Calculated properties

When SnAsSe [C2/m, monoclinic] is calculated with DFT-HSE06, the calculated bandgap is 0.9 eV.
When TaNiSi [F-43m] (-2% biaxial strain in the (001) plane) is calculated with MACE-MPA-0 (machine-learned potential), the lowest zone-centre optic mode frequency (negative when imaginary) is 190.5 cm-1.
When BaSrTi2N4 [P4mm] is calculated with DFT-r2SCAN, the volume is 15 A^3/atom.
When sodium magnesium mercury fluoride (NaMgHgF₅) [C2/c, monoclinic] is calculated with DFT-HSE06, the calculated bandgap is 4.5 eV.